Within vdW-DF-cx, Ca2PtSe (R-3m) is found to have a volume of the unit cell (hexagonal axes, Z = 3) of 298.6 Å³.
BaSrCa2Ag4 (R-3m, #166) was studied in r²SCAN, where its volume of the unit cell (hexagonal axes) equals 687.4 Å³, its number of atoms in the cell equals 24 and its volume per atom equals 28.64 Å³.
Within PET-OMAD-S (machine-learned potential), Mg3Cd3Se5Te (P3m1, #156) is found to have a volume of the unit cell of 337.8 Å³ and a number of atoms in the cell of 12.
Cu2InAlSSe3 (P1, #1) was studied in HSE, where its volume of the unit cell equals 179.6 Å³ and its number of atoms in the cell equals 8.
Within GGA-PBE, Cs3Br2Cl (Immm, #71) is found to have a volume of the unit cell of 580.7 Å³ and a number of formula units Z of 2.
Within r²SCAN, Hf2IrPt5 (P-62m, #189) is found to have a volume of the unit cell (24 atoms) of 383.0 Å³.
LiGaS2 (Pmc21, #26) was studied in vdW-DF3-opt2, where its volume of the unit cell (8 atoms) equals 158.9 Å³.
Within GGA-PBEsol, LiPd2Sn (Fm-3m, #225) is found to have a volume of the unit cell (Z = 4) of 245.3 Å³.
LaY2ScSe4 (P2/m, #10) was studied in r²SCAN, where its volume of the unit cell equals 194.2 Å³, its number of atoms in the cell equals 8 and its volume per atom equals 24.27 Å³.
Within r²SCAN, Ba3NiRuIrO9 (P-3m1, #164) is found to have a volume of the unit cell of 405.0 Å³ and a number of atoms in the cell of 30.
Within GGA-PBE, La2Os (I4/mmm, #139) is found to have a volume of the unit cell (6 atoms) of 150.2 Å³.
Within GGA-PBEsol, Mg2ZnTe3 (I-4m2, #119) is found to have a volume of the unit cell (12 atoms) of 378.4 Å³ and a volume per atom of 31.53 Å³.